{"formula": "NbLi5O5", "sg": "C2/c", "xc": "r²SCAN", "Pugh's ratio B/G": 1.74, "longitudinal speed of sound [km/s]": 6.89, "transverse speed of sound [km/s]": 3.93, "mean sound velocity vm [km/s]": 4.37, "Debye temp. [K]": 598, "minimal lattice thermal conductivity (k_min) [W/m-K]": 1.7}
{"formula": "BaCu4S3", "sg": "Cmcm", "xc": "HSE06 + SOC", "σaa/τ at zero doping and T = 600 K [×10¹⁸ per Ω m s]": 0.0010, "σaa/τ at zero doping and T = 900 K [×10¹⁸ per Ω m s]": 0.031, "intrinsic b-axis conductivity per unit relaxation time (σb/τ) at T = 600 K [×10¹⁸ per Ω m s]": 0.00035, "intrinsic b-axis conductivity per unit relaxation time (σb/τ) at T = 900 K [×10¹⁸ per Ω m s]": 0.011, "intrinsic c-axis conductivity per unit relaxation time (σc/τ) at T = 600 K [×10¹⁸ per Ω m s]": 0.00073, "intrinsic c-axis conductivity per unit relaxation time (σc/τ) at T = 900 K [×10¹⁸ per Ω m s]": 0.023}
{"formula": "hexagonal lanthana", "sg": "P-3m1", "case": "La vacancy defect adjacent to substitutional Ge on the La site", "xc": "r²SCAN", "remark": "the host may rearrange around Ge_La–v_La(+1); Ge_La–v_La can rearrange into a lower defect; the host may rearrange around v_La(0)", "binding energy of the complex (Ge_La^{+} + Vac_La^{0} -> (Ge_La–Vac_La)^{+}, positive = bound) [eV]": 0.60}
{"formula": "AgSrTeBr", "sg": "R-3m", "xc": "HSE", "calculated band gap Eg [eV]": 2.50}